Calculated properties

Q: What does DFT-r2SCAN give for Fe3NiGe6 (space group P-4c2)?
A: The magnetic moment is 2.0 μB/formula unit.

Q: What does OFR2 give for CuPt3Cr2 (space group P4/mmm, #123) (remark: another spin order may be lower)?
A: The total spin moment is 1.64 μB/formula unit.

Task: estimate the r2SCAN+rVV10 result for Au7Mg (space group Fm-3m, #225).
Answer: net moment m per formula unit 0.00 μ_B

Task: estimate the DFT-r2SCAN result for Sr4CdZnP4 (space group P21/m).
Answer: net moment per formula unit 0.00 μB

Q: What does DFT-PBE give for Mn4O3S3 (space group R32, #155)?
A: The total spin moment is 0.00 μB per formula unit.

Task: estimate the DFT-r2SCAN result for Ti2Si (space group I4/mcm, #140).
Answer: net magnetic moment 0.00 μB per formula unit

Task: estimate the DFT-r2SCAN result for layered perovskite VSr2O4 (remark: other calculations of this phase find no net moment).
Answer: magnetic moment per formula unit 1.00 μB

Task: estimate the r2SCAN+U result for Cr3S4 (space group I41/amd).
Answer: total spin moment 10.00 μB/formula unit

Q: What does DFT-PBE give for Ni3Co4Mn (space group P-4m2, #115) (remark: another spin order may be lower)?
A: The total spin moment per formula unit is 11.50 μB.

Task: estimate the DFT-r2SCAN result for Yb2Te5O13 (space group P-1, #2) (remark: the magnetic order is undecided).
Answer: M_tot 0.00 μB per formula unit

Q: What does HISS give for Ag2FeBr4 (space group Cmmm) (remark: another spin order may be lower)?
A: The magnetic moment is 4.00 μB/formula unit.

Q: What does r2SCAN+rVV10 give for NiWTa2Se (space group P4/nmm, #129)?
A: The magnetic moment is 0.00 μB per formula unit.